First-principles data

* Mg2BrCl3 in R-3m: r2SCAN+rVV10 conventional cell volume (hexagonal axes) 841.7 Å³, number of formula units Z 6, volume per atom 23.38 Å³
* Cd4Br3Cl5 in Pm: HSEsol conventional cell volume 342.4 Å³, number of formula units Z 1
* Cu in Fm-3m: r²SCAN conventional cell volume (4 atoms) 45.75 Å³
* Ca4Mg3H14 in P-62m: r²SCAN conventional cell volume (Z = 1) 228.9 Å³, volume per atom 10.90 Å³
* NaIn2 in I4/mmm: MACE-MPA-0 (machine-learned potential) conventional cell volume (Z = 2) 161.7 Å³
* Rb2AuAs in Cmcm: r2SCAN+rVV10 conventional cell volume (Z = 4) 508.8 Å³, volume per atom 31.80 Å³
* Zn4TeSe3 in I-42m: r2SCAN+rVV10 conventional cell volume 381.0 Å³, number of formula units Z 2, volume per atom 23.81 Å³
* Ag2ZnSn in Cmmm: GGA-PBEsol conventional cell volume (Z = 2) 145.4 Å³
* MgCuGa in Pnma: r²SCAN conventional cell volume (12 atoms) 189.8 Å³, volume per atom 15.82 Å³
* cubic hafnium pyrovanadate in Pa-3: GGA-PBEsol conventional cell volume (40 atoms) 699.9 Å³, volume per atom 17.50 Å³
* Sn4TeS3 in Pm: r2SCAN+rVV10 conventional cell volume (8 atoms) 214.2 Å³, volume per atom 26.77 Å³
* Ca5OSe4 in I4/mmm: optB88-vdW conventional cell volume (Z = 2) 478.6 Å³
* magnesium selenide (MgSe) in P42/mnm: r²SCAN conventional cell volume 219.3 Å³, number of formula units Z 4, volume per atom 27.41 Å³
* orthorhombic silicon disulfide: r2SCAN+D3(BJ) conventional cell volume 289.7 Å³, number of atoms in the cell 12
* Cu2Nb3S6 in Cm: r²SCAN conventional cell volume (22 atoms) 388.3 Å³
* Ga8Se5S3 in Cm: SevenNet-l3i5+D3(BJ) (machine-learned potential) conventional cell volume 748.2 Å³, number of atoms in the cell 32
* GaSnTaO6 in P21/c: r2SCAN+rVV10 conventional cell volume (72 atoms) 790.6 Å³
* strontium stannate (SrSnO3) in R-3c: GGA-PBEsol conventional cell volume (hexagonal axes) 397.2 Å³, number of formula units Z 6
* La2STeH2 in P-3m1: HSE12 conventional cell volume 121.3 Å³, number of atoms in the cell 6, volume per atom 20.21 Å³
* BeGeSb2 in I-42d: r²SCAN conventional cell volume (Z = 4) 407.5 Å³
* Pd5ZnSe in P4/mmm: r2SCAN+D3(BJ)-ATM conventional cell volume (Z = 1) 108.4 Å³
* La2Pa in I4/mmm: r2SCAN+rVV10 conventional cell volume (Z = 2) 184.6 Å³
* HgZn4SSe4 in R3m: Stillinger-Weber (force field) conventional cell volume (hexagonal axes) 695.5 Å³, number of formula units Z 3
* Ti4V2Ge5 in Ibam: r²SCAN conventional cell volume (Z = 4) 663.1 Å³